Calculations on Na<sub>2</sub>MgMnF<sub>6</sub> (space group Pca2<sub>1</sub>) with a learned potential, harmonic, on a structure that the potential relaxed and DFT didn't yield an edge ratio ν<sub>high</sub>/ν<sub>low</sub> of the lowest-lying vibrational band gap predicted by an ML potential (1 for a gapless spectrum) of 1, a zero-point energy from a machine-learned potential of 48.1 meV per atom and a vibrational entropy at 298 K by a learned potential of 246 J/(mol K).

With r²SCAN, quasi-harmonic to first order, at constant pressure, with the electrons' part, if any, we obtain for CuAg<sub>8</sub> (space group I4/mmm) a r2SCAN isobaric heat capacity at 300 K of 230.4 J/(mol K).

With r2SCAN, we obtain for WCoP (space group P21/m) a convex hull distance ΔE<sub>hull</sub> of 22 meV per atom, an E<sub>coh</sub> of 5.71 eV/atom, a DOS(E<sub>F</sub>) of 0.39 per eV per atom, a bare Sommerfeld coefficient of 2.76 mJ/(mol K²), a ρ of 12.64 g/cm^3 and an energy of formation including the spin-orbit interaction of -0.335 eV/atom.

With PBEsol+DMFT, we obtain for Ta6Mn4CoPd (space group I4/mmm) a Sommerfeld coefficient γ of 53.14 mJ/(mol K²).